[r²SCAN] Y3Ni2Ga4 (C2/m): minimum Ni–Ga interatomic distance = 2.44 Å, minimum Y–Ga interatomic distance = 2.89 Å, minimum Y–Ni interatomic distance = 2.92 Å
[r2SCAN+rVV10] tetragonal BiMnNa (#129): minimum Mn–Bi interatomic distance = 2.85 Å, minimum Na–Bi interatomic distance = 3.25 Å
[r2SCAN+rVV10] triclinic C7H8O9PbS (#2): minimum H–O interatomic distance = 0.97 Å, minimum H–C interatomic distance = 1.08 Å, minimum C–O interatomic distance = 1.27 Å, C–C nearest-neighbor distance = 1.38 Å, minimum O–S interatomic distance = 1.46 Å, minimum Pb–O interatomic distance = 2.48 Å
[r²SCAN] CoNi2Pd6 (Fmmm): minimum Ni–Pd interatomic distance = 2.58 Å, minimum Co–Pd interatomic distance = 2.59 Å